| compound | space group | functional | remark | result | observed |
|---|---|---|---|---|---|
| film of Ca3Au on a-ZrO2 | - | r2SCAN with HSE06 band edges | a learned potential made the glass; doubtful | hole barrier 4.32 eV | - |
| ytterbium phosphate (YbPO4) | I4_1/a | DFT-r2SCAN | - | sizes of spin moments (with spin-orbit coupling, Yb) 0.77 μB; net spin moment (with spin-orbit coupling) 0.86 μB per formula unit | - |
| Li2InNpO6 | R3 | DFT-HSE06 | - | calculated least direct gap 2.84 eV; calculated band gap with spin-orbit coupling 2.54 eV; calculated least direct gap with spin-orbit coupling 2.59 eV | - |
| Hf3Pt4Bi2Sb2 | I-42m | r2SCAN+SOC | - | valence spin splitting 6 meV; valence spin splitting coefficient α 0.32 eV Å; conduction spin splitting 6 meV; conduction spin splitting coefficient α 0.29 eV Å | - |
| lutetium tantalate (LuTaO4) | Cmc2_1 | SevenNet-l3i5 (machine-learned potential) | without LO-TO splitting | top optical phonon 921 cm⁻¹ | - |
| OsSbTe | P2_1/c | DFT-r2SCAN | - | density 10.76 g/cm³; energy above competing phases -6 meV/atom; cohesive energy 4.45 eV/atom | density 10.96 g/cm³ (arsenopyrite type, 298 K, X-ray density) |
| Ba2Pd2Zn | C2/c | DFT-r2SCAN | - | mean Bader basin volume (Ba) 28.0 Å³; mean Bader basin volume (Pd) 26.8 Å³; mean Bader basin volume (Zn) 22.6 Å³ | - |
| Zn2FeTa2O8 | C2/c | r2SCAN+U | - | mean electron mass 4.20 electron masses | - |